| formula | space group | functional | result |
|---|---|---|---|
| WMnCoIr | Pmmm | r2SCAN | field gradient's asymmetry (Co) 0.08 |
| ZnAl2Se4 | Fd-3m | r2SCAN | field gradient's asymmetry (Se) 0.00 |
| Ga3IrBa | No. 2 | r2SCAN | field gradient's asymmetry (Ba) 1; quadrupole coupling size (Ba) 45.6 MHz; highest NQR line (Ba) 26.3 MHz |
| InIr2RhB | No. 123 | r2SCAN | field gradient's asymmetry (Rh) 0.00; field gradient Vzz (In) -1.43 ×10²¹ V/m²; field gradient's asymmetry (In) 0.00; quadrupole coupling size (In) 26.7 MHz; highest NQR line (In) 4.45 MHz |
| double perovskite RuTmBa2O6 | - | r2SCAN | field gradient's asymmetry (O) 0.04; quadrupole coupling size (O) 3.34 MHz; highest NQR line (O) 1.00 MHz |
| Pt15HfMg4 | No. 123 | r2SCAN | field gradient's asymmetry (Hf) 0.00 |
| Hf2Fe3Ir | R-3m | r2SCAN | field gradient's asymmetry (Hf) 0.00; field gradient Vzz (Fe) -4.27 ×10²¹ V/m²; field gradient's asymmetry (Fe) 0.23 |
| CuBa4Sb3O12 | No. 229 | r2SCAN | field gradient's asymmetry (Sb) 0.00; quadrupole coupling size (Sb) 321 MHz; highest NQR line (Sb) 96.2 MHz |
| BaPd4Sn12 | Im-3 | r2SCAN | field gradient's asymmetry (Sn) 0.26 |
| IrEuP | No. 198 | r2SCAN | field gradient's asymmetry (Eu) 0.00; field gradient Vzz (P) 2.16 ×10²¹ V/m²; field gradient's asymmetry (P) 0.00 |
| Pd4Ni3SrO12 | No. 204 | r2SCAN+U | field gradient's asymmetry (O) 0.81; quadrupole coupling size (O) 9.25 MHz; highest NQR line (O) 2.53 MHz |
| cesium dodecachlorododecaborate | No. 202 | r2SCAN+rVV10 | field gradient's asymmetry (Cl) 0.11; quadrupole coupling size (Cl) 46.5 MHz; highest NQR line (Cl) 23.3 MHz |
| LaAuSn | P63/mmc | r2SCAN | field gradient's asymmetry (La) 0.00; field gradient Vzz (Sn) -8.89 ×10²¹ V/m²; field gradient's asymmetry (Sn) 0.00 |
| Al2Ir2CoTi2Li | No. 115 | r2SCAN | field gradient's asymmetry (Co) 0.00; quadrupole coupling size (Co) 0.663 MHz; highest NQR line (Co) 0.142 MHz; field gradient Vzz (Al) 0.19 ×10²¹ V/m²; field gradient's asymmetry (Al) 0.73; quadrupole coupling size (Al) 0.676 MHz |
| In3Ir2ZrHf2 | No. 38 | r2SCAN | field gradient's asymmetry (Hf) 0.28; field gradient Vzz (Zr) 10.6 ×10²¹ V/m²; field gradient's asymmetry (Zr) 0.28 |
| IrBa6N | No. 12 | r2SCAN+rVV10 | field gradient's asymmetry (N) 0.67 |
| L11 PtCo | - | r2SCAN | field gradient's asymmetry (Co) 0.00 |
| AlGaNi4Ti2 | No. 123 | r2SCAN | field gradient's asymmetry (Al) 0.00; quadrupole coupling size (Al) 0.182 MHz; highest NQR line (Al) 0.055 MHz |
| cubic sodium thiophosphate | - | r2SCAN | field gradient's asymmetry (S) 0.00; quadrupole coupling size (S) 32.9 MHz; highest NQR line (S) 16.5 MHz |
| InZnYCa | No. 99 | r2SCAN | field gradient's asymmetry (Zn) 0.00; quadrupole coupling size (Zn) 9.03 MHz; highest NQR line (Zn) 2.71 MHz |
| Ga2Ag4MgCa | No. 166 | r2SCAN | field gradient's asymmetry (Ga) 0.00; quadrupole coupling size (Ga) 17.0 MHz; highest NQR line (Ga) 8.50 MHz |
| Ni2RuIr | I-4m2 | r2SCAN | field gradient's asymmetry (Ru) 0.00 |
| ZnRhCaSr | No. 160 | r2SCAN+rVV10 | field gradient's asymmetry (Rh) 0.00; field gradient Vzz (Zn) 7.79 ×10²¹ V/m²; field gradient's asymmetry (Zn) 0.00; quadrupole coupling size (Zn) 23.0 MHz; highest NQR line (Zn) 6.89 MHz |
| LaPtCuSi2 | I-4m2 | r2SCAN | field gradient's asymmetry (La) 0.00; field gradient Vzz (Si) 1.74 ×10²¹ V/m²; field gradient's asymmetry (Si) 0.19 |